Computed values

crystal  symmetry  method  lowest q = 0 optical phonon frequency ν_opt (minus sign if imaginary) [cm-1]
ordered Sc0.5Ga0.5N  R-3m  DFT (PBEsol)  136.9